compound	symmetry	theory	result
Mn3Sb4(N2H4)2(OH)2S8	P-1	r²SCAN+rVV10	energy above the convex hull 72 meV/atom; cohesive energy per atom 3.59 eV per atom; theoretical density 3.65 g/cm³; E_form (SOC) -0.545 eV per atom
ScZrFeCo	F-43m	DFT (r2SCAN)	ħω_p (intraband, unscreened) 3.41 eV; lowest plasmon energy 14.27 eV; solar absorptance α_s (opaque) 44 %; VLT (10 nm film) 24 %; avg. Im ε_inter for λ from 800 to 2500 nm 32
Rb2KOsO4	I4/mmm	DFT (r2SCAN)	volume 19 Å³ per atom
InTi5Se8	C2/m	DFT (r2SCAN)	⟨V_Bader⟩(In) 28.3 Å³; ⟨V_Bader⟩(Ti) 10.3 Å³; ⟨V_Bader⟩(Se) 27.9 Å³